Computed values

With PBEsol, we obtain for Ba3IrO6 in C2/m (remark: not the ground state) a calculated band-gap energy of 0.00 eV. Calculations on Ca2TiSnSi2O10 in P-1 with HSE06 yield a calculated band-gap energy of 5.05 eV. With optPBE-vdW, we obtain for LiAg4 in Immm a calculated band-gap energy of 0.00 eV. With HSE06, we obtain for K2TbTmO4 in P2/m (remark: 4f levels left out) a calculated band-gap energy of 5.52 eV. Calculations on Lu3CP in Cmcm (on the lattice of Sc3CP) with r2SCAN-L yield a calculated band-gap energy of 0.00 eV. Calculations on Zn2SSe in I-42d with HSE06 yield a calculated band-gap energy of 2.75 eV. Calculations on a disordered solid solution of YTi0.375V0.625O3 in Pnma with HSE06 yield a calculated band-gap energy of 1.01 eV. Calculations on GaAl2P3 in P3m1 with rSCAN yield a calculated band-gap energy of 1.89 eV.